Simulation summary

compound  space group  method  remark  result
Ba3AuN  Pm-3m  r²SCAN+rVV10  -  magnetic moment 0.00 μB/formula unit
FePd<sub>3</sub>Pb  I4/mmm  r²SCAN  the magnetic order is undecided  net moment per formula unit 0.00 μB
Cd<sub>2</sub>GeS<sub>4</sub>  I-4  r²SCAN+rVV10  -  net magnetic moment 0.00 μB/formula unit
MnFeGeO4  Cmc21  r²SCAN+U  the magnetic order is undecided  total magnetic moment 4.00 μB per formula unit
FeSbF<sub>8</sub>  C2/m  r²SCAN  -  magnetic moment 0.00 μB/formula unit
Ta5Ga3C  P63/mcm  PBE  -  magnetic moment 0.00 μB per formula unit
Ti<sub>3</sub>V<sub>2</sub>W(PO<sub>4</sub>)<sub>6</sub>  R3  r²SCAN+U  the magnetic order is undecided  net magnetic moment 4.00 μB/formula unit
RhCo  P-6m2  vdW-DF-cx  -  magnetic moment 2.15 μB per formula unit